formula & space group & case & method & remark & result & experiment \\
\hline
Sn6S5 & C2/m & (021) surface & r2SCAN+rVV10 & - & E$_{vac}$ − E$_F$ 3.91 eV & - \\
Al$_{0.3125}$Ga$_{0.6875}$As$_{0.125}$Sb$_{0.875}$/Ga$_{0.3125}$In$_{0.6875}$As heterojunction, strained to Al$_{0.0625}$Ga$_{0.9375}$Sb (001) & - & - & HSE06 + spin-orbit coupling & - & electron barrier from the first layer into the second layer -1.002 eV; hole barrier from the first layer into the second layer 0.295 eV; theoretical band gap E$_g$ of the first layer 0.863 eV; theoretical band gap E$_g$ of the second layer 0.155 eV & - \\
MgHgO2 & R-3m & - & DFT-PBEsol & - & elastic stiffness constant C$_{13}$ 58.33 GPa; elastic stiffness constant C$_{33}$ 414.5 GPa; elastic stiffness constant C$_{44}$ 3.87 GPa; isotropic Poisson ratio (VRH) 0.377 & - \\
BeMgSb$_4$Sn$_2$ & I$\bar{4}$2m & - & rVV10 & without LO-TO splitting & ω$_{max}$(Γ) 438 1/cm & - \\
AgSe3 & I4/mmm & - & DFT (r2SCAN) & - & real relative permittivity (n² − k²) at 633 nm -9.8; dielectric loss factor ε″ at 633 nm wavelength 28 & - \\
La$_4$MnSe$_7$ & Cm & - & r2SCAN+rVV10 & - & ratio of bulk to shear moduli (K/G) 2.49; v$_l$ 3.90 km s⁻¹; transverse sound velocity 2.00 km s⁻¹; average sound speed v$_{avg}$ 2.24 km s⁻¹; Debye temperature 219 K; κ$_{ph}$,min 0.48 W/(m K) & - \\
BaCu$_2$GeS$_4$ & P3$_1$21 & point defect Co$_{\mathrm{Cu}}$ & r2SCAN with HSE06 band edges & further charges may be stable & 0–0 transition energy for electron capture starting from charge state +1 1.45 eV; reorganization energy for electron capture by the q = +1 defect 0.24 eV; mean phonon energy E$_{ph}$ for capture of an electron by the +1 charge state 26 meV; lower-bound Huang-Rhys factor for capture of an electron by the defect with charge +1 9.3; classical CC-diagram barrier to nonradiative electron trapping by a defect of charge +1 1.50 eV; emission maximum assuming radiative electron capture by a center of charge +1 1.21 eV & - \\
MgZn3S4 & I-42m & (110) surface, ending in MgZnS2 over Zn2S2, from the bulk band edges & hybrid DFT (HSE06) & - & surface electron affinity (EA) 3.08 eV & - \\
CoCuGaZn & P4mm & - & DFT (r2SCAN) & - & shear modulus G 56.9 GPa; Young's modulus 151 GPa; Poisson ratio 0.32; crystal density 8.70 g cm⁻³; bulk modulus B 143 GPa; universal elastic anisotropy (A$_U$) 2.6 & - \\
GeNb$_2$ & I4/mcm & - & DFT (r2SCAN) & - & Nb 4d PDOS at E$_F$ (states/eV/Nb atom) 0.81; Ge 4s PDOS at E$_F$ (states/eV/Ge atom) 0.010; Ge 4p PDOS at E$_F$ (states/eV/Ge atom) 0.065 & - \\
GaMnS$_5$Sr$_2$ & P1 & - & DFT (r2SCAN) & - & formation energy from the elements -1.56 eV per atom & - \\
Pnma Sb2Se3(101) on I4/mmm Bi2O2Se(103) & - & - & r2SCAN+rVV10 & - & ideal work of separation (W$_{sep}$) 0.49 J/m²; minimum interfacial distance 2.70 Å; interface dipole potential 0.56 eV & - \\
Pt$_7$Zn$_3$ & C2/m & - & DFT (r2SCAN) & - & Pt 5d PDOS per atom integrated over occupied states 9.1; DOS-weighted average of E − E$_F$ over occupied Pt 5d states -3.31 eV; Zn 3d PDOS per atom integrated over occupied states 10; DOS-weighted average of E − E$_F$ over occupied Zn 3d states -7.21 eV & - \\
Cmcm Y3Ge4(001) on I4mm BaSrTi2O6(100) [perovskite (110)] & - & - & r2SCAN+rVV10 & - & minimum interfacial distance 2.10 Å; interface dipole potential -0.836 eV & - \\
Hf$_3$Pd$_2$Si$_4$ & C2/m & - & DFT (r2SCAN) & - & Pd–Si nearest-neighbor distance 2.33 Å; Hf–Si nearest-neighbor distance 2.67 Å & - \\
GaInO$_5$Sr$_2$ & Cmc2$_1$ & - & DFT (r2SCAN) & - & u$_{rms}$(Ga) along a at 298 K 0.062 Å; root-mean-square displacement of gallium atoms along b at 298 K 0.068 Å; root mean square atomic displacement (Ga, ∥ c, 298 K) 0.075 Å; u$_{rms}$(O) along a at 298 K 0.079 Å; root-mean-square displacement of oxygen atoms along b at 298 K 0.081 Å; root mean square atomic displacement (O, ∥ c, 298 K) 0.089 Å & - \\
GaMg$_3$Te$_{12}$Zn$_8$ & P1 & - & HSEsol & - & bandgap calculated with spin–orbit coupling (SOC) 1.30 eV; crystal density 5.18 g cm⁻³; energy above the lowest-energy combination of other phases 49 meV atom⁻¹ & - \\
O$_{11}$Sr$_4$Zr$_4$ & Pm & - & DFT (r2SCAN) & - & magnetic moment 0.00 Bohr magnetons per atom & - \\
Al$_2$BiP & I$\bar{4}$2d & - & PBEsol on HSE06 bands + spin-orbit coupling & doubtful & direction-averaged μ$_e$ at 300 K 465.7 cm2/V·s; basal-plane electron mobility at 300 K 606.1 cm2/V·s; c-axis electron mobility μ$_n$ (300 K) 185.0 cm2/V·s; longitudinal electron mobility (parallel to stress, 300 K) 185.0 cm2/V·s; mean transverse electron mobility (⊥ to the loading axis, 300 K) 606.1 cm2/V·s; orientation-averaged mobility of holes at 300 K 297.1 cm2/V·s & - \\
PtS$_8$Sn$_3$ & R$\bar{3}$m & - & hybrid DFT (HSE06) & - & optical permittivity ε$_{opt}$ 6.80; refr. index 2.61; birefringence 0.679; sub-bandgap reflectance 0.199; electronic part of the polarisability (α$_{el}$) 42.5 Å³ per formula unit & - \\
La$_2$(SeO$_3$)$_3$ (lanthanum selenite) & Pnma & absolute temperature 300 K & DFT (r2SCAN) & - & intragrain lattice thermal conductivity along a for a grain size of 100 nm 0.98 W/(m K); b-axis κ$_{ph}$ within one 100 nm crystallite 0.81 W/(m K); single-grain lattice thermal conductivity κ$_l$ (c axis, 100 nm grain) 1.1 W/(m K) & - \\
Ge$_3$N$_8$SiSn$_2$ & R3m & uniaxial [0001] strain of -0.75% & r2SCANh & - & theoretical smallest direct gap 2.824 eV & - \\
GeKNO & Pca2$_1$ & mobile electrons & HSE06 + spin-orbit coupling & - & maximum PF/τ at 300 K 2.5 ×10¹⁰ W/(m K² s); maximum PF/τ at 600 K 7.0 ×10¹⁰ W/(m K² s); maximum PF/τ at 900 K 13 ×10¹⁰ W/(m K² s) & - \\
ordered V$_2$Ga$_{2.5}$Al$_{0.5}$ & P4/m & - & DFT (r2SCAN) & - & average Bader volume of V 12.2 Å^3; average Bader volume of Ga 16.8 Å^3; average Bader volume of Al 11.0 Å^3 & - \\
Rb$_2$ZrF$_6$ (rubidium hexafluorozirconate) & P$\bar{3}$m1 & - & r2SCAN shifted to the HSE06 gap & - & refractive index for 589 nm light polarised normal to the c axis 1.49; RI at 589 nm (along c) 1.47 & - \\
Au$_4$Ba$_2$Ga$_3$Pd & P$\bar{4}$m2 & - & DFT (r2SCAN) & - & lightness (L*) 81; CIELAB a* (+ red, − green) 1; b* value 1; C* 2 & - \\
Au$_2$Cu$_3$ & I4/mmm & at 3 gigapascals & DFT-PBEsol & - & N(E) within ~0.2 eV of E$_F$ 0.289 states/eV per atom & - \\
Nd$_4$O$_4$Se$_3$ & Amm2 & absolute temperature 300 K & DFT (r2SCAN) & - & κ$_{lat}$ 5.0 W/(m K); k$_L$ (no isotope scattering) 5.1 W/(m K); lattice thermal conductivity at a grain size of 100 nm 3.6 W/(m K); lattice heat diffusivity 2.8 mm²/s; C$_V$/V 1.82 MJ/(m³ K); heat-capacity-weighted anharmonic linewidth (% of frequency) 1.4 & - \\
Rh$_2$S$_3$ (rhodium(III) sulfide) & Pbcn & at the r2SCAN geometry & CAM-B3LYP & - & theoretical minimum direct energy gap 3.67 eV & band gap 0.8 eV (orthorhombic, thermal gap) \\
Al$_4$CrRu$_5$ & P4/mmm & - & DFT (r2SCAN) & - & EFG tensor eigenvalue V$_{zz}$ for Cr -2.50 ×10²¹ V/m²; Cr quadrupolar asymmetry parameter η$_Q$ 0.00; magnitude of C$_Q$(Cr) 9.08 MHz; highest Cr NQR frequency 4.54 MHz & - \\
Si2H2Cl4 & P21/c & at 3 GPa & HSE06+D3 & - & theoretical smallest direct gap 5.797 eV & - \\
Nd$_3$Rh$_3$Si & Cmcm & (010) slab & DFT (r2SCAN) & - & E$_{vac}$ − E$_F$ 2.38 eV & - \\